AsBi3Se2Te4 (Imm2) by HSE06 (remark: doubtful: it includes the strain energy of another functional's geometry) → E_form 0.04 eV atom⁻¹
Zr5BiP2 (No. 140) by r2SCAN → calculated E_g (with SOC) 0.00 eV
Ge3O5 (P1) by r2SCAN → net spin moment 0.00 μ_B/atom
MgInVO4 (P41) by r2SCAN+U → atomic volume 11.7 Å³/atom
Mg2Ga (No. 194), Li at the Mg position, 1 in 36 by r2SCAN → DOS near E_F (about ±0.4 eV) 0.385 states/eV per atom
BaNiZn (Pnma) by r2SCAN → atomic volume 26.7 Å³/atom
Ba2OsO6 (No. 225) by r2SCAN → electron density-of-states effective mass 2.2 m_e, effective DOS N_c (T = 300 K) 8.1e+19 cm⁻³, ΔE to next CB 0.73 eV, hole effective mass m_h* 3.4 m_e, hole density-of-states effective mass 11 m_e, N_v at 300 K 8.9e+20 cm⁻³
Sr2Ca3Pt2 (No. 12) by r2SCAN → bulk resistivity times mean free path along the axis where the product is largest 49.9 ×10⁻¹⁶ Ω m²